When the Pm_Ag defect in AgAsTeO₆ (space group P3̄1c, No. 163) is calculated with DFT-HSE06 (remark: further charges may be stable; 4f levels left out), the (1+/2+) double donor level above the valence band is 1.87 eV, the (1+/2+) double donor level below the conduction band is 0.24 eV, the (0/1+) donor level above the valence band is 2.05 eV and the (0/1+) donor level below the conduction band is 0.06 eV.
We ran r2SCAN+rVV10 on ZnGa₂Te₂Se₂ (space group C2, No. 5) and found that its a-axis hole mass mh,a is 0.14 m_e, its mh* along b is 0.76 m_e and its hole effective mass mh* normal to the (001) plane is 7.0 m_e.
When Zr₂S₃Te (space group P3m1, No. 156) (-1% isotropic strain within the (0001) plane) is calculated with LAK, the average DOS within approximately ±0.2 eV of the Fermi level is 0.213 states/eV per atom.
We ran DFT-r2SCAN on Mg₃WO₆ (space group P2₁/c, No. 14) and found that its net spin moment is 0.0 μB per atom.